Q: What does r2SCAN+U give for double perovskite Ca2FeOsO6?
A: The unit cell volume (Z = 2) is 227.6 Å³ and the volume per atom is 11.38 Å³.

Task: estimate the r²SCAN result for ZrMoN2 (P-6m2, No. 187).
Answer: unit cell volume 51.37 Å³ and number of atoms in the cell 4